DFT results

Formula, Space group, System, Method, Remark, Result, experiment
(110)-oriented monoclinic Bi₂O₇Ti₂ surface, C2/m, slab thickness = 16.7 Å, vdW-DF3-opt2, -, calculated E_gap 2.58 eV, "bulk Bi2O7Ti2 (pyrochlore, Fd-3m): band gap 2.8 eV (approximate)"
orthorhombic MgO₆PdPt₂, Cmmm, -, DFT-r2SCAN, -, low-frequency dielectric constant 12.4, -
SrGa2Al2, P4/nmm, -, DFT-r2SCAN, -, imaginary dielectric function ε_2 (interband only) at 3 eV 23; imaginary dielectric function ε_2 (interband only) at 5 eV 4.5, -
tetragonal As₂HfSc, I4₁/amd, -, DFT-r2SCAN, -, "plasma energy 4.78 eV; v_F,rms 6.67 ×10⁵ m/s; interconnect figure of merit ρλ 15.4 ×10⁻¹⁶ Ω m²; minimum unscreened plasma frequency 4.09 eV; ħω_p (max) 5.08 eV; figure of merit ρλ along the optimal transport axis 14.3 ×10⁻¹⁶ Ω m²", -
rhombohedral BiNi₂O₆Pb, R3, -, DFT-r2SCAN, -, shear modulus G 62 GPa; tensile modulus 162 GPa, -
Ru2ZnSi, Cmcm, -, DFT-r2SCAN, -, imaginary dielectric function ε_2 (interband only) at 0.5 eV 107; imaginary dielectric function ε_2 (interband only) at 0.75 eV 45; imaginary dielectric function ε_2 (interband only) at 1 eV 18; imaginary dielectric function ε_2 (interband only) at 1.25 eV 8.5; imaginary dielectric function ε_2 (interband only) at 1.5 eV 5.3; imaginary dielectric function ε_2 (interband only) at 2 eV 6.8, -
WNi2, Cmcm, -, WC, -, mean density of states in a window of roughly ±0.2 eV centred on E_F 0.453 states/eV per atom, -
TiP-type AsHf, P6₃/mmc, -, DFT-r2SCAN, -, √⟨u²⟩ per Cartesian component for Hf at 0 K 0.031 angstrom; √⟨u²⟩ per Cartesian component for As at 0 K 0.036 angstrom, -
cubic Fr₃H₆Rh, Fm3̄m, -, DFT-r2SCAN, -, enthalpy of formation -0.34 eV/atom, -
Tl3As2F9, P-3m1, -, DFT-r2SCAN, -, convex hull distance ΔE_hull 78 meV per atom; cohesion energy 3.47 eV/atom; mass density 5.82 g/cm³; formation energy E_f calculated with spin–orbit coupling (SOC) -2.007 eV/atom, -
monoclinic GaInO₄Zn, P2/m, "H–Sn complex (Hᵢ–Sn_In), modeled as an ordered alloy", DFT-HSE06, at or just beyond a band edge in HSE06, (2+/0) level relative to the valence band maximum 3.24 eV; (2+/0) level's depth below the conduction band minimum -0.26 eV, -
cubic Cu₃LiS₄Ti, P4̄3m, -, DFT-PBEsol, -, lowest zone-center optical phonon frequency (negative if imaginary) 84.34 cm-1; mean clamped-ion dielectric constant 7.061; directionally averaged long-wavelength refractive index 2.657; birefringence (n_e − n_o) 0.000, -
beta-N₄Si₃, -, vacancy–C complex (Vac_N–C_Si), DFT-HSE06, C_Si–v_N can rearrange into a lower defect; shallow levels aren't counted, highest stable charge state q_max 3 e, -
tetragonal AlIr₂Mn₂Ti₂Zn, P4̄m2, -, DFT-r2SCAN, -, magnitude of C_Q(Zn) 1.36 MHz; position of the highest-frequency peak in the zinc NQR spectrum 0.404 MHz; electric field gradient V_zz at Al -0.44 ×10²¹ V/m²; electric field gradient asymmetry η at the aluminum nucleus 0.19; magnitude of C_Q(Al) 1.56 MHz; position of the highest-frequency peak in the aluminum NQR spectrum 0.466 MHz, -
Sn2Se3, Cc, -, r2SCAN+rVV10, -, enthalpy of formation -0.33 eV/atom, -
trigonal Ba₃Ho₂O₉Os, P3̄m1, -, DFT-r2SCAN, -, "size of the spin moment μ_S per osmium atom with spin-orbit interaction, neglecting 4f moments 0.85 μ_B; total spin magnetization (SOC included, 4f moments excluded) 1.89 μB per formula unit", -